Simulation summary

- C3 Hf4 S1 [Cmmm, no. 65]: revTPSS DOS within ~0.4 eV of EF 0.250 states/eV per atom
- In3 Mn1 Pt12 [P4/mmm, no. 123]: DFT-PBEsol DOS within ~0.4 eV of EF 0.702 states/eV per atom, spin polarization P close to the Fermi level 14.42 %, largest on-site spin moment 3.668 Bohr magnetons
- Ca1 Pt2 Si1 Zn1 [P4/nmm, no. 129], Pt_Si[0] defect, 30-site supercell: DFT-r2SCAN DOS within ~0.4 eV of EF 0.404 states/eV per atom
- Ge3 S6 Sb2 [R3m, no. 160]: DFT (LDA) DOS within ~0.4 eV of EF 0.187 states/eV per atom
- Al5 Co2 [P63/mmc, no. 194], Ti_Al defect (next to 6 Al and 6 Co), 1 of 20 replaced: WC DOS within ~0.4 eV of EF 0.314 states/eV per atom
- Ag1 Cu1 Mg3 Y3 Zn1 [P3, no. 143], Sn_Zn defect, 1 of 6 replaced: r2SCAN+SOC DOS within ~0.4 eV of EF 0.749 states/eV per atom
- Al9 Sr1 Y2 [R-3m, no. 166], constrained to the LaY2Al9 lattice: revTPSS DOS within ~0.4 eV of EF 0.461 states/eV per atom
- Ag3 Ba1 Te3 [R-3, no. 148], V_Ag[0] defect, 28-site supercell: HISS DOS within ~0.4 eV of EF 0.595 states/eV per atom
- Pt2 Se5 Te3 Zr2 [Pm, no. 6]: vdW-DF-cx DOS within ~0.4 eV of EF 0.214 states/eV per atom
- Pd5SnSi [P4/mmm], neutral Pd vacancy (12-fold site), 28-atom cell: SCAN+rVV10 DOS within ~0.4 eV of EF 0.242 states/eV per atom
- Ge1 La4 Ru4 Si3 [I4mm, no. 107], under 0.5 GPa: r2SCAN+SOC DOS within ~0.4 eV of EF 0.656 states/eV per atom
- Au1 Ir2 Te4 [Fd-3m, no. 227], P_Te defect, 1 of 32 replaced: DFT (LDA) DOS within ~0.4 eV of EF 0.403 states/eV per atom
- BaCa2LaAg4 [R-3m], neutral Ca-on-La antisite, 32-atom cell: HSEsol DOS within ~0.4 eV of EF 0.592 states/eV per atom
- Hf3 S2 Se8 Ta2 [Cm, no. 8], V_Ta[0] defect (next to 1 S and 5 Se), 30-site supercell: rev-vdW-DF2 DOS within ~0.4 eV of EF 0.268 states/eV per atom
- Bi1 Ru1 Sc2 [P4/mmm, no. 123]: DFT-PBEsol DOS within ~0.4 eV of EF 0.386 states/eV per atom
- ZrPt4S7Se3 [P3m1]: rev-vdW-DF2 DOS within ~0.4 eV of EF 0.149 states/eV per atom